[PBEsol+DMFT] tetragonal AlGaNi₂Fe₂Ti₂ (space group P4̄m2, tetragonal): electronic specific heat coefficient = 28.384 mJ/(mol K²)
[PBEsol+DMFT] monoclinic Ni₆CoHf₂ (space group C2/m, monoclinic): electronic specific heat coefficient = 31.221 mJ/(mol K²)
[PBEsol+DMFT] tetragonal AlZnCo₄Ti₂ (space group P4/mmm, tetragonal): electronic specific heat coefficient = 13.032 mJ/(mol K²)
[PBEsol+DMFT] trigonal Sc₂Ti₆N (space group P3̄m1, trigonal): electronic specific heat coefficient = 26.766 mJ/(mol K²)
[PBEsol+DMFT] tetragonal Ni₂B (space group I4/mcm, tetragonal), -2% biaxial strain in the (001) plane: electronic specific heat coefficient = 4.887 mJ/(mol K²)
[PBEsol+DMFT] tetragonal Al₃Rh₄Mg (space group I4₁/amd, tetragonal): electronic specific heat coefficient = 3.304 mJ/(mol K²)
[PBEsol+DMFT] cubic Ni₄PtZr (space group F4̄3m, cubic), at 2.5 GPa: electronic specific heat coefficient = 22.674 mJ/(mol K²)
[PBEsol+DMFT] In2CuO4 (space group I4/mmm): electronic specific heat coefficient = 14.588 mJ/(mol K²)
[PBEsol+DMFT] tetragonal FeIrHfB₂ (space group I4̄m2, tetragonal): electronic specific heat coefficient = 8.880 mJ/(mol K²)
[PBEsol+DMFT] Ca2Rh6B (space group Fm-3m): electronic specific heat coefficient = 17.883 mJ/(mol K²)
[PBEsol+DMFT] tetragonal Fe₃WSi₂ (space group P4/mmm, tetragonal), at 3 GPa: electronic specific heat coefficient = 8.358 mJ/(mol K²)
[PBEsol+DMFT] rhombohedral TaMo₃C₂N₂ (space group R3̄m, rhombohedral): electronic specific heat coefficient = 11.656 mJ/(mol K²)
[PBEsol+DMFT] tetragonal RhTa₂ (space group I4/mcm, tetragonal): electronic specific heat coefficient = 5.379 mJ/(mol K²)
[PBEsol+DMFT] trigonal Ga₂CuRh₃ (space group P3̄m1, trigonal): electronic specific heat coefficient = 7.818 mJ/(mol K²)
[PBEsol+DMFT] HfNi2As2 (space group P-3m1): electronic specific heat coefficient = 7.485 mJ/(mol K²)
[PBEsol+DMFT] tetragonal Pd₄Ni₃Cu₃Rh₂ (space group I4/mmm, tetragonal): electronic specific heat coefficient = 83.32 mJ/(mol K²)